Task: estimate the r2SCAN + SOC result for TaFeNiRu (space group Pmmm).
Answer: orbital moments (spins along c, Ru) 0.014 μB

Q: What does r2SCAN give for Sr2Ag3In4Ga (space group P-4m2)?
A: The energy of formation is -0.36 eV per atom.